Crystal	Space group	Case	Method	Remark	Result
SrRhSn3	I4mm	-	r²SCAN	-	EFG Vzz (Sr) 1.13 ×10²¹ V/m²; EFG asymmetry parameter η at the Sr site 0.00; magnitude of e²qQ/h at the Sr site 8.33 MHz; highest Sr NQR frequency 1.39 MHz; EFG Vzz (Rh) -0.45 ×10²¹ V/m²; EFG asymmetry parameter η at the Rh site 0.00
Ta3Mo13	Amm2, orthorhombic	-	r²SCAN	-	orbital-resolved DOS at EF for Ta 5d (eV⁻¹ per Ta atom) 0.29; orbital-resolved DOS at EF for Mo 4d (eV⁻¹ per Mo atom) 0.45
AuAlTe2	P42/m, tetragonal	Al_Te center	r²SCAN+rVV10 with HSE06 band edges	further charges may be stable; From another starting structure this defect rearranged the whole cell, so a lower form exists, its energies are upper limits, and its levels may be wrong	transition level ε(1+/1−) measured from the VBM 1.15 eV; transition level ε(1+/1−) measured down from the CBM 1.27 eV; transition level ε(1−/2−) measured from the VBM 2.13 eV; transition level ε(1−/2−) measured down from the CBM 0.29 eV; transition level ε(2−/3−) measured from the VBM 2.18 eV
Cs3W2Cl9	P63/mmc, hexagonal	-	r²SCAN+U+rVV10	-	square root of the per-axis mean-square displacement (MSD) of Cs at 298 K 0.156 Å; square root of the per-axis mean-square displacement (MSD) of W at 298 K 0.122 Å; square root of the per-axis mean-square displacement (MSD) of Cl at 298 K 0.148 Å
Pt(111) on Sr-ended SrHfO3(010) (orthorhombic perovskite structure)	-	-	r²SCAN+rVV10	this method failed a lab check: a work of adhesion's change between two substrates	interface separation energy 1.09 J/m^2; work of adhesion (capped at twice the metal surface energy) 1.09 J/m^2; contact angle θ 119 degrees
Ba2Au7Ge	P-4m2, tetragonal	-	r²SCAN	-	magnitude of e²qQ/h at the Ge site 21.1 MHz; highest Ge NQR frequency 3.51 MHz
ordered Mg0.75Zn0.25Al3	P4/mmm, tetragonal	-	r²SCAN	-	cell volume per atom 17 Å3/atom
Cu2SiSe3	Cc, monoclinic	-	r²SCAN	-	modulus of rigidity (G) 31 GPa; Young's modulus (Y) 81 GPa